Formula & Space group & Case & Functional & (0001) out-of-plane strain [%] \\
\hline
hexagonal La2O2S & - & +2.4% biaxial strain in the (0001) plane & DFT (r2SCAN) & -2.049 \\
C1 N1 Na1 O1 & R3m, #160 & +1% biaxial strain in the (0001) plane & DFT (r2SCAN) & -0.467 \\
wurtzite BP & P63mc & +1% biaxial strain in the (0001) plane & DFT (PBEsol) & -0.115 \\
Au1 Ge1 Lu1 & P6_3mc, #186 & +1.5% biaxial strain in the (0001) plane & DFT (PBEsol) & -1.135 \\
SiC & P-6m2 & -0.5% biaxial strain in the (0001) plane & rev-vdW-DF2 & 0.154 \\
In1 Na1 O2 & R-3m, #166 & +1.2% biaxial strain in the (0001) plane & DFT (PBEsol) & -0.751 \\